Simulation summary

triclinic Mg3FeO6 (P1) by r²SCAN => magnetization M 0.00 Bohr magnetons per atom
cubic MnNiSn (F-43m) by r²SCAN => size of the spin moment per manganese atom with spin-orbit interaction included 3.82 μ_B, net spin moment μS from a spin-orbit calculation 3.72 μB per formula unit
orthorhombic La4SbTe3 (Cmmm) by r2SCAN+rVV10 => average Bader volume of La 24.7 Å3, average Bader volume of Sb 44.0 Å3, average Bader volume of Te 43.1 Å3
Fm-3m PbSe(110) on Pnma MoO3(100) by r2SCAN+rVV10 => separation work 0.294 J/m2, minimum atom–atom distance between film and substrate 2.70 Å, interfacial dipole energy -1.74 eV